DFT results

YAlO3 (R-3c, no. 167)
functional: GGA-PBEsol
unit cell volume (hexagonal axes, 30 atoms): 301.4 Å³

BiBO3 (P21/c, no. 14)
functional: r2SCAN+D3(BJ)
unit cell volume (Z = 4): 258.5 Å³

BaRhSO6 (P312, no. 149)
functional: PET-OMat-S (machine-learned potential)
unit cell volume (Z = 1): 123.9 Å³
volume per atom: 13.77 Å³

BiSbSeTe2 (C2, no. 5)
functional: r2SCAN+D3(BJ)
unit cell volume: 648.0 Å³
number of atoms in the cell: 20

Ag3AsS4 (P-43n, no. 218)
functional: r²SCAN
unit cell volume (Z = 2): 346.2 Å³
volume per atom: 21.64 Å³

HfZrCo4 (F-43m, no. 216)
functional: r2SCAN-L
unit cell volume: 320.3 Å³
number of formula units Z: 4

Mg4In5Al (P4/m, no. 83)
functional: r²SCAN
unit cell volume: 225.3 Å³
number of formula units Z: 1

SrMg (Pm-3m, no. 221)
functional: GGA-PBE
unit cell volume (2 atoms): 73.34 Å³